crystal	symmetry	theory	result
Br<sub>6</sub>InK<sub>3</sub>Na<sub>2</sub>	C2/m, no. 12	r2SCAN+rVV10	field gradient Vzz (Na) 0.164 ×10²¹ V/m²; field gradient's asymmetry (Na) 0.69; quadrupole coupling size (Na) 0.413 MHz; highest NQR line (Na) 0.222 MHz; field gradient Vzz (In) -1.33 ×10²¹ V/m²; field gradient's asymmetry (In) 0.68
BrCaNpO<sub>2</sub>	P2<sub>1</sub>/m, no. 11	r2SCAN	energy of formation -3.04 eV per atom